With DFT (r2SCAN), we obtain for monoclinic CaAg2AlF8 (No. 10) a net magnetic moment of 0.08 μB/atom.

With r2SCAN+rVV10, we obtain for tetragonal CeBiNSe2 (No. 129) an energy above hull of 30 meV/atom, a cohesive energy of 4.58 eV/atom, a density of 7.25 g/cm³ and a formation energy with spin-orbit coupling of -1.116 eV/atom.

Calculations on tetragonal Co3Pt5 (No. 123) with DFT (r2SCAN) yield a unscreened plasma energy of free electrons of 6.67 eV, a least unscreened plasma energy over polarisations of 5.09 eV, a plasmonic quality −ε1/ε2 at 633 nm of 0.59, a sunlight absorbed by an opaque piece of 28 %, a daylight through a 10 nm film of 17 % and a width of hyperbolic range of 0.00 eV.

Calculations on tetragonal MgRu2Ga2 (No. 127) with DFT (r2SCAN) yield a plasma frequency of 1.83 eV, a rms Fermi velocity of 3.41 ×10⁵ m/s, a resistivity times mean free path of 51.0 ×10⁻¹⁶ Ω m², a lowest plasma frequency of 1.80 eV, a highest plasma frequency of 1.90 eV and a resistivity times mean free path along best axis of 44.4 ×10⁻¹⁶ Ω m².

With DFT (PBEsol), we obtain for cubic NiAu2Zn (No. 225) (remark: without LO-TO splitting) a highest zone-center phonon frequency of 183 cm-1.

Calculations on a neutral vacancy on the In sublattice in cubic In4GeS4 (No. 205) (site 24d at 0.04 0.56 0.73, In-rich) with DFT (r2SCAN) yield a unrelaxed formation energy of 5.03 eV.

Calculations on cubic Ca3GaN (No. 221) with DFT (r2SCAN) yield a volume of 22.9 Å³/atom.

With DFT (r2SCAN), we obtain for Ba2AgPtO6 (I4/m) a net magnetic moment of 0.29 μB/atom.

Calculations on Ti2Rh5Ga (Pbam) with DFT (r2SCAN) yield a field gradient Vzz (Ti) of -0.95 ×10²¹ V/m², a field gradient's asymmetry (Ti) of 0.23, a quadrupole coupling size (Ti) of 5.65 MHz, a highest NQR line (Ti) of 1.20 MHz, a field gradient Vzz (Ga) of 3.57 ×10²¹ V/m² and a field gradient's asymmetry (Ga) of 0.52.

Calculations on tetragonal CdAg (No. 141) with DFT (PBEsol) yield a density of states within about 0.2 eV of the Fermi level of 0.270 states/eV per atom, a Drude plasma energy (mean over directions) of 8.792 eV, a Drude plasma energy (in the basal plane) of 9.077 eV, a Drude plasma energy (along c) of 8.194 eV, a resistivity times mean free path, ρλ (mean over directions) of 9.237 10⁻¹⁶ Ω m² and a resistivity times mean free path, ρλ (in the basal plane) of 8.837 10⁻¹⁶ Ω m².

With r2SCAN with HSE06's shift, we obtain for Ta2O5-HfO2-La2O3 glass (45 mol% HfO2 and 5.4 mol% La2O3, balance Ta2O5) (remark: a learned potential made the glass) a computed Tauc gap of 4.82 eV and a refractive index at 633 nm of 2.099.

Calculations on orthorhombic Sr3Al2Sn2 (No. 71) with DFT (r2SCAN) yield a field gradient Vzz (Al) of -1.54 ×10²¹ V/m², a field gradient's asymmetry (Al) of 0.12, a quadrupole coupling size (Al) of 5.44 MHz, a highest NQR line (Al) of 1.63 MHz, a field gradient Vzz (Sn) of -4.99 ×10²¹ V/m² and a field gradient's asymmetry (Sn) of 0.47.